Simulation summary

Compound & Symmetry & System & Theory & Remark & Result \\
\hline
monoclinic C2H6Zn & P21/c & - & r2SCAN+D4 & doubtful & hole mass (harmonic mean over directions) 2.416 m_e \\
NbCoSi & F-43m & - & MS2 & - & hole mass (harmonic mean over directions) 0.571 m_e \\
monoclinic C2H4N2O2 & P21/c & P = 1.5 GPa & rVV10 & doubtful & hole mass (harmonic mean over directions) 2.633 m_e \\
NaRuF6 & R-3 & - & r2SCAN+SOC & doubtful & hole mass (harmonic mean over directions) 5.478 m_e \\
rhombohedral ordered K3AuSe0.5S1.5 & R3 & - & r2SCAN+D3(BJ)-ATM & doubtful & hole mass (harmonic mean over directions) 3.034 m_e \\
orthorhombic CaB2Se4 & Cccm & same cell size and shape as CaB2S4 & PBEsol & doubtful & hole mass (harmonic mean over directions) 0.399 m_e \\
monoclinic Ba2CPNIBr & Cm & (1,1) superlattice & PBEsol & - & hole mass (harmonic mean over directions) 1.881 m_e; median energy of the optical transitions 5.996 eV \\
triclinic C18H12N4 & P-1 & P = 1 GPa & rVV10 & doubtful & hole mass (harmonic mean over directions) 0.611 m_e \\
orthorhombic HfSnS3Se & Imm2 & - & r²SCAN & - & hole mass (harmonic mean over directions) 0.337 m_e \\
KLiMgTe2 & P3m1 & - & LAK & - & hole mass (harmonic mean over directions) 0.742 m_e \\
orthorhombic KPbBr3 & Pnma & - & r²SCAN & - & hole mass (harmonic mean over directions) 1.895 m_e \\
rhombohedral TlSbF6 & R-3 & - & MS-B86bl & - & hole mass (harmonic mean over directions) 2.797 m_e \\
rhombohedral LuCuO2 & R-3m & - & r2SCAN+rVV10 & doubtful & hole mass (harmonic mean over directions) 2.106 m_e \\
monoclinic Ca2AlNbO6 & P21/c & - & r2SCAN+D3(BJ) & doubtful & hole mass (harmonic mean over directions) 3.698 m_e \\
Na2MgZrS4 & P2/m & - & PBEsol & - & hole mass (harmonic mean over directions) 0.574 m_e; shear modulus (Hill average) 32.86 GPa; Young's modulus (Hill average) 81.70 GPa; Poisson's ratio (Hill average) 0.243; longitudinal speed of sound in a polycrystal 5.642 km/s \\
rhombohedral ordered AlAs0.75Sb0.25 & R3m & - & MS-B86bl & - & hole mass (harmonic mean over directions) 0.279 m_e \\
cubic Ne & Im-3m & - & rMS-RPBEl & doubtful & hole mass (harmonic mean over directions) 5.010 m_e \\
monoclinic AuGaSTe & Cc & - & OFR2 & - & hole mass (harmonic mean over directions) 0.512 m_e \\
monoclinic Li2LaBiSe4 & P2/m & - & PBEsol & - & hole mass (harmonic mean over directions) 0.322 m_e \\
In2AlP2N & Cm & - & HSE06 & doubtful & hole mass (harmonic mean over directions) 0.535 m_e \\
monoclinic Ga6AlN2P5 & Cm & - & PBEsol & - & hole mass (harmonic mean over directions) 0.234 m_e \\
cubic LiTiRhGe & F-43m & same cell size and shape as LiHfRhGe & TASK & - & hole mass (harmonic mean over directions) 0.719 m_e \\